First-principles data

Q: What does r²SCAN give for Np3Tl (Pm-3m)?
A: The unit cell volume is 106.9 Å³ and the number of formula units Z is 1.

Q: What does GGA-PBEsol give for NaIn2I3 (Immm)?
A: The unit-cell volume (Z = 2) is 450.7 Å³ and the volume per atom is 37.56 Å³.

Q: What does r²SCAN give for LaN8Ti7 (Fm-3m)?
A: The volume of the conventional unit cell (Z = 4) is 673.9 Å³.

Q: What does GGA-PBEsol give for CsCuTe (P-6m2)?
A: The unit cell volume is 96.77 Å³ and the number of formula units Z is 1.

Task: estimate the GGA-PBE result for Ni3Rb2Te4 (Fmmm).
Answer: unit cell volume 1110 Å³ and number of atoms in the cell 36

Q: What does r²SCAN give for zinc blende AsGa (F-43m)?
A: The cell volume is 181.9 Å³ and the number of formula units Z is 4.

Task: estimate the r²SCAN+U result for NiFe2O4 (Pmma).
Answer: unit cell volume 148.7 Å³ and number of formula units Z 2

Q: What does OFR2 give for NiIr2Si2 (P-3m1)?
A: The cell volume (Z = 1) is 66.97 Å³.

Q: What does GGA-PBEsol give for ScGaO3 (R3c)?
A: The volume of the unit cell (hexagonal axes, 30 atoms) is 318.5 Å³.

Q: What does r²SCAN+rVV10 give for TiOF2 (Cc)?
A: The volume of the unit cell is 202.7 Å³ and the number of atoms in the cell is 16.

Task: estimate the revPBE+D3 result for MgCd2SeTe2 (P3m1).
Answer: unit-cell volume (Z = 1) 192.2 Å³

Q: What does r²SCAN give for GaAlP2 (P21/m)?
A: The conventional cell volume is 165.8 Å³ and the number of formula units Z is 2.

Task: estimate the r²SCAN+U result for F5LaNi (C2/c).
Answer: cell volume (28 atoms) 447.2 Å³

Q: What does RPBE give for Ag2Li (P-62m)?
A: The cell volume V (Z = 3) is 154.7 Å³.

Q: What does r²SCAN+rVV10 give for Tl (P6_3/mmc)?
A: The cell volume (2 atoms) is 58.06 Å³ and the volume per atom is 29.03 Å³.

Q: What does r²SCAN give for Lu3Bi5O12 (I-43m)?
A: The unit cell volume (80 atoms) is 1287 Å³ and the volume per atom is 16.09 Å³.